Calculated properties

a search for hops corrected in HSE06 (with a learned potential, which alone relaxed some or all structures) gives cubic Al3 Ni1 O12 Ti1 Y3 [Ia-3] (ion: Cu, by: interstitial, directions: 1) a migration barrier for interstitial Cu along the easiest path, by HSE06 of 0.95 eV.

HSE06 (on a learned potential's structures, which DFT didn't relax again where its forces were small, with any size correction from that potential's own relaxations, and in HSE06's lattice) gives monoclinic Ag2VO2(PO4) (silver vanadium phosphorus oxide) [C2/m] a migration barrier for interstitial Cu along the easiest path, by HSE06 of 0.541 eV.

a search for hops corrected in HSE06 (with a learned potential, which alone relaxed some or all structures) gives orthorhombic Hf2 N4 Zr1 [Pnma] (ion: Cu, by: interstitial, directions: 1) a migration barrier for interstitial Cu along the easiest path, by HSE06 of 0.954 eV.

a search for hops corrected in HSE06 (with a learned potential, which alone relaxed some or all structures) gives cubic AgBC4N4 (silver tetracyanoborate) [P-43m] (remark: here with no correction for the supercell's size) a migration barrier for interstitial Cu along the easiest path, by HSE06 of 0.237 eV.